{"formula": "AuHoIn", "sg": "P-62m", "xc": "GGA-PBEsol", "unit cell volume [Å³]": 196.4, "number of atoms in the cell": 9, "volume per atom [Å³]": 21.82}
{"formula": "AgIrS2", "sg": "P-3m1", "xc": "HISS", "unit cell volume [Å³]": 70.05, "number of formula units Z": 1}
{"formula": "K2MgSiS4", "sg": "I-42m", "xc": "HSE", "unit cell volume (Z = 2) [Å³]": 381.4}
{"formula": "Al4CoIrNi2", "sg": "Pmmm", "xc": "GGA-PBEsol", "unit cell volume (Z = 1) [Å³]": 96.63, "volume per atom [Å³]": 12.08}
{"formula": "Al5Ta", "sg": "P6322", "xc": "GGA-PBE", "unit cell volume (Z = 2) [Å³]": 195.9}
{"formula": "CHf3N3Zr", "sg": "Pm-3m", "xc": "GGA-PBEsol", "unit cell volume (8 atoms) [Å³]": 93.66}
{"formula": "Cd3MgO4", "sg": "Pmmm", "xc": "r²SCAN", "unit cell volume [Å³]": 97.88, "number of formula units Z": 1}
{"formula": "Pd4Ti3", "sg": "R-3", "xc": "r²SCAN", "unit cell volume (hexagonal axes, Z = 6) [Å³]": 652.7, "volume per atom [Å³]": 15.54}
{"formula": "ILiNi2O6", "sg": "R3", "xc": "CAM-B3LYP", "unit cell volume (hexagonal axes) [Å³]": 316.6, "number of atoms in the cell": 30}
{"formula": "GeI2Sr2", "sg": "P21/m", "xc": "r²SCAN+rVV10", "unit cell volume [Å³]": 362.3, "number of formula units Z": 2, "volume per atom [Å³]": 36.23}
{"formula": "TiCu3", "sg": "Pmmn", "xc": "GGA-PBEsol", "unit cell volume (Z = 2) [Å³]": 100.1}
{"formula": "germanium telluride", "sg": "P63mc", "xc": "rev-vdW-DF2", "unit cell volume (Z = 2) [Å³]": 136.8}
{"formula": "F2NReSeY", "sg": "P-1", "xc": "r²SCAN+rVV10", "unit cell volume (48 atoms) [Å³]": 794.4}
{"formula": "P2S", "sg": "C2221", "xc": "r²SCAN+rVV10", "unit cell volume (Z = 4) [Å³]": 287.3, "volume per atom [Å³]": 23.94}
{"formula": "Cu6MoS8Sn", "sg": "F-43m", "xc": "r²SCAN", "unit cell volume (64 atoms) [Å³]": 1257, "volume per atom [Å³]": 19.64}
{"formula": "Y2WMoGe2C", "sg": "Cm", "xc": "SevenNet-0 (machine-learned potential)", "unit cell volume (14 atoms) [Å³]": 262.1, "volume per atom [Å³]": 18.72}
{"formula": "Ga4PtRh3Sr2", "sg": "P-4m2", "xc": "r²SCAN", "unit cell volume (10 atoms) [Å³]": 190.6, "volume per atom [Å³]": 19.06}
{"formula": "Ba2CdO2S", "sg": "R3m", "xc": "r²SCAN", "unit cell volume (hexagonal axes, 36 atoms) [Å³]": 836.3}
{"formula": "Ti3In", "sg": "Fmmm", "xc": "GGA-PBEsol", "unit cell volume (16 atoms) [Å³]": 279.5}
{"formula": "α-quartz SiO2", "sg": "P3221", "xc": "r²SCAN", "unit cell volume [Å³]": 113.9, "number of atoms in the cell": 9}
{"formula": "AuAsSe", "sg": "Cm", "xc": "HSE06+D3(BJ)", "unit cell volume [Å³]": 243.5, "number of atoms in the cell": 12}
{"formula": "Ge4Pb", "sg": "I-4m2", "xc": "GGA-PBEsol", "unit cell volume (Z = 4) [Å³]": 523.5}
{"formula": "Cu2ZnGeSe2S2", "sg": "Fmm2", "xc": "r²SCAN", "unit cell volume (32 atoms) [Å³]": 642.6, "volume per atom [Å³]": 20.08}
{"formula": "BaIn4Rh", "sg": "Cmcm", "xc": "r²SCAN", "unit cell volume [Å³]": 617.8, "number of atoms in the cell": 24}
{"formula": "AsGa3PSb", "sg": "Cm", "xc": "PET-OMat-S (machine-learned potential)", "unit cell volume [Å³]": 296.0, "number of formula units Z": 2}
{"formula": "Au2C2Ti3", "sg": "R-3m", "xc": "GGA-PBEsol", "unit cell volume (hexagonal axes) [Å³]": 274.5, "number of atoms in the cell": 21}
{"formula": "GaNbO6Sr2", "sg": "I4/m", "xc": "HSE", "unit cell volume (Z = 2) [Å³]": 244.0}
{"formula": "LiBBr4", "sg": "Cmcm", "xc": "rev-vdW-DF2", "unit cell volume (Z = 4) [Å³]": 591.8}
{"formula": "CoIrPd6Zn8", "sg": "I4/mmm", "xc": "MACE-MPA-0 (machine-learned potential)", "remark": "doubtful: it relaxed to a cell whose proportions differ from the given one's by over 8%", "unit cell volume [Å³]": 452.2, "number of formula units Z": 2, "volume per atom [Å³]": 14.13}
{"formula": "RbPH2", "sg": "P21/m", "xc": "HSE", "unit cell volume [Å³]": 188.6, "number of formula units Z": 2, "volume per atom [Å³]": 23.58}
{"formula": "Fe2Si5V4", "sg": "Ibam", "xc": "r²SCAN", "unit cell volume [Å³]": 543.0, "number of atoms in the cell": 44}
{"formula": "Rb5ICl4", "sg": "C2/m", "xc": "r²SCAN+rVV10", "unit cell volume (20 atoms) [Å³]": 750.6}